First-principles data

full-Heusler Co2FeGe, Al-for-Fe substitution (Al_Fe), 1-in-8 replacement by DFT (PBEsol) -> density of states N(E) averaged over approximately EF ± 0.4 eV 1.030 states/eV per atom, total magnetic moment per cell 40.42 Bohr magnetons, maximum atom-resolved spin moment 2.795 Bohr magnetons
Cu10Sn3 (space group P63/m), Au substituting for Cu (site 1 of 4), 1 in 20 by r²SCAN-L -> density of states N(E) averaged over approximately EF ± 0.4 eV 0.229 states/eV per atom
In4S5Sc2Te3 (space group Pm, #6), under +0.75% shear between [100] and [010] by OFR2 -> density of states N(E) averaged over approximately EF ± 0.4 eV 0.323 states/eV per atom
B2CoMn (space group Pmc2_1, #26), neutral Mn vacancy defect (v_Mn), periodic cell with 32 atoms by BEEF-vdW -> density of states N(E) averaged over approximately EF ± 0.4 eV 0.698 states/eV per atom, spin polarization near EF -34.31 %, total magnetic moment per cell 13.92 Bohr magnetons, maximum atom-resolved spin moment 1.941 Bohr magnetons
YHg3 (space group P63/mmc), Ag substituting for Hg, 1 in 18 by TM -> density of states N(E) averaged over approximately EF ± 0.4 eV 0.535 states/eV per atom
AsBa2Pt8 (space group Cm, #8) by SG4 -> density of states N(E) averaged over approximately EF ± 0.4 eV 0.536 states/eV per atom
CoGe2PdPt6Si2 (space group Pm, #6), superlattice period 1 + 1 by DFT (PBEsol) -> density of states N(E) averaged over approximately EF ± 0.4 eV 0.333 states/eV per atom
Ta4WC2N3 (space group P3m1), Nb substituting for Ta (site 2 of 4), 1 in 16 by DFT (r2SCAN) -> density of states N(E) averaged over approximately EF ± 0.4 eV 0.275 states/eV per atom
Fe5NiPt4 (space group Pmmm, #47) by DFT (PBEsol) -> density of states N(E) averaged over approximately EF ± 0.4 eV 0.798 states/eV per atom, spin polarization near EF -30.28 %, maximum atom-resolved spin moment 2.878 Bohr magnetons
Co2Mo3RuSi3 (space group P3m1, #156) by DFT (r2SCAN) -> density of states N(E) averaged over approximately EF ± 0.4 eV 0.522 states/eV per atom
Se6VZr2 (space group R-3, #148) by MS-B86bl -> density of states N(E) averaged over approximately EF ± 0.4 eV 0.458 states/eV per atom, spin polarization near EF 71.96 %, maximum atom-resolved spin moment 1.500 Bohr magnetons
Cu6ZnO8 (space group Fm-3m), -1% uniaxial strain along [111] by DFT (r2SCAN) -> density of states N(E) averaged over approximately EF ± 0.4 eV 0.457 states/eV per atom, E(ε) − E(0) 0.481 meV per atom, σ_uniaxial (tensile > 0) -0.837 GPa
Mo4ReS5Se5 (space group P1, #1), As-for-Se substitution (As_Se) (site 4 of 5), 1-in-10 replacement by HSE06+D3(BJ) (remark: doubtful: the cells may differ in a second way, such as a distortion that only some of them made, so their differences needn't come from the stated change) -> density of states N(E) averaged over approximately EF ± 0.4 eV 0.021 states/eV per atom, spin polarization near EF 26.90 %, total magnetic moment per cell 1 Bohr magnetons, maximum atom-resolved spin moment 0.383 Bohr magnetons
PtNiAl3 (space group P3m1), Co substituting for Pt (site 2 of 3), 1 in 12 by DFT (r2SCAN) -> density of states N(E) averaged over approximately EF ± 0.4 eV 0.234 states/eV per atom
Co3Fe7Ni3Pd (space group P4mm, #99) by HISS -> density of states N(E) averaged over approximately EF ± 0.4 eV 0.276 states/eV per atom, spin polarization near EF -25.37 %, maximum atom-resolved spin moment 3.442 Bohr magnetons
Ti6VMoC6N2 (space group Pm) by DFT-LDA -> density of states N(E) averaged over approximately EF ± 0.4 eV 0.359 states/eV per atom
keithconnite (Pd20Te7), Mn-for-Pd substitution (Mn_Pd) (site 3 of 4), 1-in-20 replacement by hybrid DFT (HSE06) -> density of states N(E) averaged over approximately EF ± 0.4 eV 0.334 states/eV per atom, spin polarization near EF -1.42 %, total magnetic moment per cell 4.657 Bohr magnetons, maximum atom-resolved spin moment 4.535 Bohr magnetons
Al3Pt2 (space group P-3m1, #164), Ta-for-Pt substitution (Ta_Pt), 1-in-18 replacement by DFT (r2SCAN) -> density of states N(E) averaged over approximately EF ± 0.4 eV 0.266 states/eV per atom
ReSSe (space group P2/m, #10) by DFT (PBEsol) -> density of states N(E) averaged over approximately EF ± 0.4 eV 0.362 states/eV per atom
HfOZr2 (space group Pnna, #52), neutral native Zr interstitial (Zr_i), periodic cell with 32 atoms by hybrid DFT (HSE06) -> density of states N(E) averaged over approximately EF ± 0.4 eV 0.419 states/eV per atom
Fe5Co3B4 (space group Cm) by r²SCAN+rVV10 -> density of states N(E) averaged over approximately EF ± 0.4 eV 0.520 states/eV per atom, spin polarization near EF -52.25 %, maximum atom-resolved spin moment 2.666 Bohr magnetons
CW3 (space group Pnma, #62) by HISS -> density of states N(E) averaged over approximately EF ± 0.4 eV 0.253 states/eV per atom
Ba6MgSr2 (space group Cm, #8) by DFT (r2SCAN) -> density of states N(E) averaged over approximately EF ± 0.4 eV 1.335 states/eV per atom, ΔH_mix relative to Ba8Mg (I4/mmm) and Sr8Mg (I4/mmm) 3.228 meV per atom
Ta6Ga5 (space group P63/mmc), neutral Ta vacancy (11-fold site), 44-atom cell by DFT (PBEsol) -> density of states N(E) averaged over approximately EF ± 0.4 eV 0.485 states/eV per atom
NW (space group P6_3mc, #186), +0.8% (0001) biaxial strain by DFT-LDA -> density of states N(E) averaged over approximately EF ± 0.4 eV 0.375 states/eV per atom
Ba2Ga3Al4Ge (space group P-4m2) by hybrid DFT (HSE06) (remark: doubtful) -> density of states N(E) averaged over approximately EF ± 0.4 eV 0.174 states/eV per atom
N2NbTa (space group P-62m, #189) by rMS-RPBEl -> density of states N(E) averaged over approximately EF ± 0.4 eV 0.088 states/eV per atom
Al2GeIn2MgSe8 (space group Cm, #8), in the unit cell of MgGeAl2In2S8 by DFT (r2SCAN) -> density of states N(E) averaged over approximately EF ± 0.4 eV 0.105 states/eV per atom
AgRh8W3 (space group P-1, #2), pair arrangement: intermediate by DFT (PBEsol) -> density of states N(E) averaged over approximately EF ± 0.4 eV 0.703 states/eV per atom, defect–defect interaction energy (negative if attractive) -0.081 eV
Cu4NbRh (space group F-43m, #216) by DFT (r2SCAN) -> density of states N(E) averaged over approximately EF ± 0.4 eV 0.369 states/eV per atom
Ga3B2SbN3As3 (space group P31m) by DFT (PBEsol) -> density of states N(E) averaged over approximately EF ± 0.4 eV 0.206 states/eV per atom
TaNbRu6 (space group I4/mmm), neutral Ta vacancy, 32-atom cell by hybrid DFT (HSE06) -> density of states N(E) averaged over approximately EF ± 0.4 eV 0.861 states/eV per atom